Crystal & Space group & Functional & Volume [Å³ per atom] \\
\hline
tetragonal CoFeHfB2 & I-4m2, #119 & r2SCAN & 10.3 \\
cubic ordered Ba0.5Sr0.5TiO3 & Fm-3m, #225 & AM05 & 12.3 \\